DFT results

Crystal; Symmetry; Method; Result
Ru2AuGa3; P4/mmm; r2SCAN meta-GGA; "11 component of the elastic stiffness tensor in Voigt notation 278 GPa; 12 component of the elastic stiffness tensor in Voigt notation 144 GPa; 13 component of the elastic stiffness tensor in Voigt notation 120 GPa; 33 component of the elastic stiffness tensor in Voigt notation 290 GPa; 44 component of the elastic stiffness tensor in Voigt notation 38.1 GPa; 66 component of the elastic stiffness tensor in Voigt notation 63.4 GPa"
Y2GeSe; R-3m, rhombohedral; r2SCAN+rVV10; "11 component of the elastic stiffness tensor in Voigt notation 131 GPa; 12 component of the elastic stiffness tensor in Voigt notation 40.1 GPa; 13 component of the elastic stiffness tensor in Voigt notation 46.8 GPa; 33 component of the elastic stiffness tensor in Voigt notation 124 GPa; 44 component of the elastic stiffness tensor in Voigt notation 61.8 GPa; 14 component of the elastic stiffness tensor in Voigt notation 16.5 GPa"